| crystal | symmetry | method | computed band gap E$_g$ [eV] |
|---|---|---|---|
| Ce1 Ge2 Pt2 | P4/nmm | HSE | 0.0 |
| LiBiCl4 | Cmmm | HSE | 3.3 |